DFT results

MgAl2H8 [P-3m1], electrons
functional: r2SCAN + spin-orbit coupling
max. power factor/τ (T = 300 K): 9.6 ×10¹⁰ W/(m K² s)
max. power factor/τ (T = 600 K): 25 ×10¹⁰ W/(m K² s)
max. power factor/τ (T = 900 K): 47 ×10¹⁰ W/(m K² s)